Computed values

When TiNi<sub>6</sub>Sn (space group P4/mmm) is calculated with DFT-r2SCAN, the resistivity–mean free path product along the worst axis is 30.8 ×10⁻¹⁶ Ω m².
We ran DFT-r2SCAN on Sr2MgIr2 (space group Immm) and found that its resistivity–mean free path product along the worst axis is 34.7 ×10⁻¹⁶ Ω m² and its spin polarisation of the current is 6 %.
We ran DFT-r2SCAN on CaRu<sub>2</sub>P<sub>2</sub> (space group I4/mmm) and found that its resistivity–mean free path product along the worst axis is 21.8 ×10⁻¹⁶ Ω m².
We ran DFT-r2SCAN on Ni<sub>15</sub>InAl<sub>4</sub> (space group P4/mmm) and found that its resistivity–mean free path product along the worst axis is 17.3 ×10⁻¹⁶ Ω m² and its spin polarisation of the current is 14 %.
We ran DFT-r2SCAN on Ni<sub>6</sub>SbSe<sub>2</sub> (space group I4mm) and found that its resistivity–mean free path product along the worst axis is 42.1 ×10⁻¹⁶ Ω m² and its spin polarisation of the current is 31 %.
When BaAuGe<sub>2</sub> (space group Cmcm) is calculated with DFT-r2SCAN, the resistivity–mean free path product along the worst axis is 190 ×10⁻¹⁶ Ω m².
We ran DFT-r2SCAN on WRh<sub>2</sub>Pd (space group Pmmn) and found that its resistivity–mean free path product along the worst axis is 19.5 ×10⁻¹⁶ Ω m².
When La<sub>2</sub>Mg<sub>4</sub>RuAg (space group Amm2) is calculated with DFT-r2SCAN, the resistivity–mean free path product along the worst axis is 31.3 ×10⁻¹⁶ Ω m².
When Ag<sub>2</sub>Ga<sub>5</sub> (space group R-3m) is calculated with DFT-r2SCAN, the resistivity–mean free path product along the worst axis is 12.7 ×10⁻¹⁶ Ω m².
We ran DFT-r2SCAN on MgIn3Ga4 (space group C2/m) and found that its resistivity–mean free path product along the worst axis is 11.3 ×10⁻¹⁶ Ω m².
When Y<sub>2</sub>RuIrGa (space group Imm2) is calculated with DFT-r2SCAN, the resistivity–mean free path product along the worst axis is 27.5 ×10⁻¹⁶ Ω m².
When Rh<sub>2</sub>Al (space group Cmcm) is calculated with DFT-r2SCAN, the resistivity–mean free path product along the worst axis is 16.8 ×10⁻¹⁶ Ω m².
When koutekite (Cu<sub>5</sub>As<sub>2</sub>) is calculated with DFT-r2SCAN, the resistivity–mean free path product along the worst axis is 14.9 ×10⁻¹⁶ Ω m².
When Zr4O (space group Cmce) is calculated with DFT-r2SCAN, the resistivity–mean free path product along the worst axis is 25.7 ×10⁻¹⁶ Ω m².
When Mg<sub>8</sub>In<sub>3</sub>Bi<sub>2</sub> (space group Cmmm) is calculated with DFT-r2SCAN, the resistivity–mean free path product along the worst axis is 31.2 ×10⁻¹⁶ Ω m².
We ran DFT-r2SCAN on Ti10In3Sb3 (space group P-62m) and found that its resistivity–mean free path product along the worst axis is 43.7 ×10⁻¹⁶ Ω m².
We ran DFT-r2SCAN on Ag6SbO6 (space group P-31c) and found that its resistivity–mean free path product along the worst axis is 78.7 ×10⁻¹⁶ Ω m² and its spin polarisation of the current is -95 %.
We ran DFT-r2SCAN on Mn2Fe2NiIrAl2 (space group P-4m2) and found that its resistivity–mean free path product along the worst axis is 100 ×10⁻¹⁶ Ω m².
We ran r2SCAN+rVV10 on La<sub>2</sub>Pd<sub>2</sub>Bi (space group P4/mbm) and found that its resistivity–mean free path product along the worst axis is 27.6 ×10⁻¹⁶ Ω m².
When Ti<sub>8</sub>Mo<sub>2</sub>Rh (space group C2/m) is calculated with DFT-r2SCAN, the resistivity–mean free path product along the worst axis is 17.4 ×10⁻¹⁶ Ω m².
When Ti2NbRh5 (space group Pbam) is calculated with DFT-r2SCAN, the resistivity–mean free path product along the worst axis is 28.1 ×10⁻¹⁶ Ω m².
We ran DFT-r2SCAN on Fe<sub>2</sub>CoPt<sub>8</sub> (space group C2/m) and found that its resistivity–mean free path product along the worst axis is 17.7 ×10⁻¹⁶ Ω m² and its spin polarisation of the current is 36 %.
When CaNi<sub>3</sub>B<sub>2</sub> (space group P6/mmm) is calculated with DFT-r2SCAN, the resistivity–mean free path product along the worst axis is 20.9 ×10⁻¹⁶ Ω m².
We ran DFT-r2SCAN on V<sub>7</sub>Ni (space group I4/mmm) and found that its resistivity–mean free path product along the worst axis is 15.2 ×10⁻¹⁶ Ω m².
We ran DFT-r2SCAN on Tm2In (space group P63/mmc) and found that its resistivity–mean free path product along the worst axis is 22.6 ×10⁻¹⁶ Ω m² and its spin polarisation of the current is 20 %.
When Ca<sub>2</sub>Ag<sub>5</sub>Ga<sub>3</sub> (space group Cmc2<sub>1</sub>) is calculated with DFT-r2SCAN, the resistivity–mean free path product along the worst axis is 40.0 ×10⁻¹⁶ Ω m².
We ran DFT-r2SCAN on ScIn4 (space group I4/m) and found that its resistivity–mean free path product along the worst axis is 11.4 ×10⁻¹⁶ Ω m².
When YCoSi<sub>3</sub> (space group Cmmm) is calculated with DFT-r2SCAN, the resistivity–mean free path product along the worst axis is 24.3 ×10⁻¹⁶ Ω m².
We ran DFT-r2SCAN on CuAuO<sub>2</sub> (space group P6<sub>3</sub>/mmc) and found that its resistivity–mean free path product along the worst axis is 23.0 ×10⁻¹⁶ Ω m² and its spin polarisation of the current is -9 %.
We ran DFT-r2SCAN on Ti2AlSi3 (space group Amm2) and found that its resistivity–mean free path product along the worst axis is 30.6 ×10⁻¹⁶ Ω m².
We ran DFT-r2SCAN on Ba3Sn5 (space group Fdd2) and found that its resistivity–mean free path product along the worst axis is 283 ×10⁻¹⁶ Ω m².
When La<sub>2</sub>Au<sub>2</sub>Ga<sub>3</sub> (space group C2/m) is calculated with DFT-r2SCAN, the resistivity–mean free path product along the worst axis is 19.2 ×10⁻¹⁶ Ω m².